Q: What does DFT (r2SCAN) give for Sn2Pb3Se2Te3 in R-3m (remark: doubtful)?
A: The conduction-band effective mass is 0.14 mₑ.

Task: estimate the r²SCAN+rVV10 result for TaBrCl4 in P-1.
Answer: conduction-band effective mass 6.10 mₑ